Task: estimate the r2SCAN+rVV10 result for Rb<sub>3</sub>SmHo<sub>2</sub>Te<sub>6</sub> in #12 (remark: 4f levels left out).
Answer: energy above hull 1 meV/atom and density 5.64 g/cm³

Task: estimate the r2SCAN+U result for Cl₆KPuRb₂ in No. 14.
Answer: energy above hull 15 meV/atom and density 3.26 g/cm³

Q: What does r2SCAN+rVV10 give for C<sub>4</sub>H<sub>8</sub>Cl<sub>2</sub>CuN<sub>2</sub>O<sub>4</sub> in #15?
A: The energy above hull is 338 meV/atom, the cohesive energy is 4.14 eV/atom and the density is 2.16 g/cm³.

Q: What does DFT (r2SCAN) give for KNa<sub>4</sub>F<sub>5</sub> in #12?
A: The energy above hull is 34 meV/atom, the cohesive energy is 3.87 eV/atom and the density is 2.79 g/cm³.

Task: estimate the r2SCAN+U+rVV10 result for CsCo<sub>2</sub>Cl<sub>7</sub> in #11.
Answer: energy above hull 86 meV/atom and density 3.31 g/cm³

Q: What does r2SCAN+rVV10 give for BaPb<sub>5</sub>Te<sub>6</sub> in #12?
A: The energy above hull is 18 meV/atom, the cohesive energy is 3.47 eV/atom, the density is 7.52 g/cm³ and the formation energy with spin-orbit coupling is -0.663 eV/atom.

Q: What does r2SCAN+rVV10 give for Rb<sub>2</sub>Au<sub>2</sub>ZrTe<sub>4</sub> in #21?
A: The energy above hull is 3 meV/atom, the cohesive energy is 3.67 eV/atom, the density is 6.49 g/cm³ and the formation energy with spin-orbit coupling is -0.853 eV/atom.

Task: estimate the DFT (r2SCAN) result for LaMoN3 in P21/m.
Answer: energy above hull 31 meV/atom, cohesive energy 5.86 eV/atom and density 5.45 g/cm³